1. MgNi$_{4}$Sn$_{6}$ (space group I-42m, #121): DFT-r2SCAN hull distance 89 meV per atom, crystal binding energy relative to isolated atoms 3.73 eV atom⁻¹, DOS at the Fermi level 0.41 per eV per atom, Sommerfeld constant without mass enhancement 10.7 mJ/(mol K²), ρ 7.69 g/cc, energy of formation including the spin-orbit interaction -0.097 eV atom⁻¹
2. MnFe (space group P-6m2, #187), ordering with P-6m2 symmetry, 56% of pairs unlike: PBEsol+DMFT electronic heat capacity coefficient 9.052 mJ/(mol K²)
3. CaLa$_{3}$C (space group P2$_{1}$/c, #14): DFT-r2SCAN hull distance 56 meV per atom, crystal binding energy relative to isolated atoms 4.38 eV atom⁻¹, DOS at the Fermi level 0.65 per eV per atom, Sommerfeld constant without mass enhancement 7.60 mJ/(mol K²), ρ 4.65 g/cc
4. Ca$_{2}$YAg$_{2}$ (space group P4/mbm, #127): DFT-r2SCAN hull distance 47 meV per atom, crystal binding energy relative to isolated atoms 3.03 eV atom⁻¹, DOS at the Fermi level 0.53 per eV per atom, Sommerfeld constant without mass enhancement 6.30 mJ/(mol K²), ρ 4.60 g/cc
5. Ti$_{3}$C$_{2}$P (space group P6$_{3}$/mmc, #194): DFT-r2SCAN hull distance 1 meV per atom, crystal binding energy relative to isolated atoms 6.53 eV atom⁻¹, DOS at the Fermi level 0.38 per eV per atom, Sommerfeld constant without mass enhancement 5.40 mJ/(mol K²), ρ 4.68 g/cc
6. Ba2SrSnO (space group Imma): r2SCAN+rVV10 hull distance 24 meV per atom, crystal binding energy relative to isolated atoms 4.22 eV atom⁻¹, DOS at the Fermi level 0.016 per eV per atom, Sommerfeld constant without mass enhancement 0.20 mJ/(mol K²), ρ 5.41 g/cc, energy of formation including the spin-orbit interaction -1.675 eV atom⁻¹
7. Gd$_{2}$NiCuIn (space group Amm2, #38): DFT-r2SCAN hull distance 0.0 meV per atom, crystal binding energy relative to isolated atoms 4.23 eV atom⁻¹, DOS at the Fermi level 0.54 per eV per atom, Sommerfeld constant without mass enhancement 6.35 mJ/(mol K²), ρ 8.62 g/cc
8. L12 titanium trialuminide (TiAl3): PBEsol+DMFT electronic heat capacity coefficient 5.776 mJ/(mol K²)
9. CoIr3 (space group Pm-3m): PBEsol+DMFT electronic heat capacity coefficient 17.528 mJ/(mol K²)
10. CaNi4Au8 (space group I4/mmm): DFT-r2SCAN hull distance 52 meV per atom, crystal binding energy relative to isolated atoms 3.86 eV atom⁻¹, DOS at the Fermi level 0.58 per eV per atom, Sommerfeld constant without mass enhancement 17.8 mJ/(mol K²), ρ 14.54 g/cc
11. Ti$_{2}$Nb$_{8}$Mo (space group C2/m, #12): DFT-r2SCAN hull distance 21 meV per atom, crystal binding energy relative to isolated atoms 6.05 eV atom⁻¹, DOS at the Fermi level 1.23 per eV per atom, Sommerfeld constant without mass enhancement 31.8 mJ/(mol K²), ρ 8.03 g/cc
12. CaPt$_{4}$Zn$_{4}$ (space group P4$_{2}$/nmc, #137): DFT-r2SCAN hull distance 100 meV per atom, crystal binding energy relative to isolated atoms 4.04 eV atom⁻¹, DOS at the Fermi level 0.35 per eV per atom, Sommerfeld constant without mass enhancement 7.38 mJ/(mol K²), ρ 11.66 g/cc, energy of formation including the spin-orbit interaction -0.602 eV atom⁻¹
13. Tl$_{2}$UOs$_{3}$O$_{12}$ (space group R-3m, #166): DFT-r2SCAN hull distance 33 meV per atom, crystal binding energy relative to isolated atoms 5.35 eV atom⁻¹, DOS at the Fermi level 0.26 per eV per atom, Sommerfeld constant without mass enhancement 11.2 mJ/(mol K²), ρ 8.42 g/cc, energy of formation including the spin-orbit interaction -1.564 eV atom⁻¹
14. Pd$_{5}$InP (space group P4/mmm, #123): DFT-r2SCAN vibrational contribution to the entropy at 50 K 25.2 J/(mol K), vibrational contribution to the entropy at 100 K 84.7 J/(mol K), vibrational contribution to the entropy at 200 K 180.6 J/(mol K), vibrational contribution to the entropy at 298 K 244.3 J/(mol K), vibrational contribution to the entropy at 600 K 363.3 J/(mol K), vibrational contribution to the entropy at 1000 K 451.5 J/(mol K)
15. Y4AlSe3 (space group Cmmm): r2SCAN+rVV10 hull distance 40 meV per atom, crystal binding energy relative to isolated atoms 5.29 eV atom⁻¹, DOS at the Fermi level 0.37 per eV per atom, Sommerfeld constant without mass enhancement 6.96 mJ/(mol K²), ρ 5.22 g/cc
16. ScAl$_{2}$Ge (space group P4/mmm, #123): DFT-r2SCAN hull distance 79 meV per atom, crystal binding energy relative to isolated atoms 4.18 eV atom⁻¹, DOS at the Fermi level 0.35 per eV per atom, Sommerfeld constant without mass enhancement 3.32 mJ/(mol K²), ρ 4.13 g/cc